Task: estimate the DFT-r2SCAN result for the (112) facet of NbRhSi (Pnma, no. 62).
Answer: E_vac − EF 4.6 eV

Q: What does BEEF-vdW give for a film, in (001) orientation, of YCoAl2 (about 14 Å thick)?
A: The E_vac − EF is 4.2 eV.

Task: estimate the DFT-r2SCAN result for the (112) facet of HfNiGe (Pnma, no. 62) (no spin).
Answer: E_vac − EF 4.4 eV

Task: estimate the r²SCAN+rVV10 result for the (001) facet of ordered GeTe0.5Se0.5 (Pm, no. 6) (Ge termination above Se).
Answer: E_vac − EF 3.6 eV

Task: estimate the DFT-r2SCAN result for the (110) facet of Ag2ZnAl (Pmm2, no. 25).
Answer: E_vac − EF 4.5 eV

Q: What does DFT-r2SCAN give for the (101) facet of Sc6Fe2Al (Immm, no. 71)?
A: The E_vac − EF is 3.7 eV.

Q: What does DFT-r2SCAN give for the (111) facet of ScAg2Al (Fm-3m, no. 225) (half a layer of Ag termination above Al)?
A: The E_vac − EF is 4.1 eV.

Task: estimate the DFT-r2SCAN result for the (010) surface of Zr2RhPt7 (Cmmm).
Answer: E_vac − EF 4.9 eV

Q: What does DFT-r2SCAN give for the (001) facet of Zr2TiSi (P42/n, no. 86)?
A: The E_vac − EF is 3.7 eV.

Q: What does DFT-r2SCAN give for the (100) surface of BaPt2Ga2 (P21/c) (ending in Ga over Pt and Ba)?
A: The E_vac − EF is 4.0 eV.

Task: estimate the DFT-r2SCAN result for the (10-10) surface of Tb3Co11B4 (P6/mmm) (ending in Tb3Co3 over CoB2).
Answer: E_vac − EF 3.8 eV

Q: What does DFT-r2SCAN give for the (100) facet of Mg2CoRh5B2 (P4/mbm, no. 127) (Mg termination above Rh)?
A: The E_vac − EF is 4.2 eV.

Task: estimate the r²SCAN+rVV10 result for the (001) facet of YNiAu (P21/c, no. 14) (10.3 Å film).
Answer: E_vac − EF 3.9 eV

Q: What does DFT-r2SCAN give for the (10-10) facet of EuZnGe (P63/mmc, no. 194) (ZnGe termination above ZnGe)?
A: The E_vac − EF is 4.5 eV.

Task: estimate the AM05 result for the (101) surface of ZrCo2Ni4 (I4/mmm) (3.7 Å film).
Answer: E_vac − EF 4.5 eV

Task: estimate the DFT-r2SCAN result for the (101) surface of Ta2Mo16H3Te24 (P-1).
Answer: E_vac − EF 5.0 eV

Q: What does r²SCAN+rVV10 give for the (111) facet of Ni2HfGa (Fm-3m, no. 225) (no spin)?
A: The E_vac − EF is 4.9 eV.

Q: What does DFT-PBEsol give for the (100) surface of Sc4SiSe3 (I4/mmm)?
A: The E_vac − EF is 3.4 eV.

Task: estimate the DFT-r2SCAN result for the (101) facet of BaCo2Ge2 (I4/mmm, no. 139) (Ge termination above Co).
Answer: E_vac − EF 4.2 eV

Task: estimate the DFT-r2SCAN result for the (131) surface of GdFeNi4 (Cmmm).
Answer: E_vac − EF 4.0 eV

Task: estimate the DFT-r2SCAN result for the (11-20) facet of Fe7Ru2Si9 (P-3m1, no. 164) (no spin).
Answer: E_vac − EF 5.0 eV

Task: estimate the DFT-r2SCAN result for the (121) facet of Ta7Re4B4 (Immm, no. 71).
Answer: E_vac − EF 4.7 eV

Q: What does DFT-r2SCAN give for the (20-1) facet of Sc3RuSi3 (C2/m, no. 12)?
A: The E_vac − EF is 3.0 eV.

Task: estimate the DFT-r2SCAN result for the (010) facet of InV2O5 (Cmcm, no. 63).
Answer: E_vac − EF 4.7 eV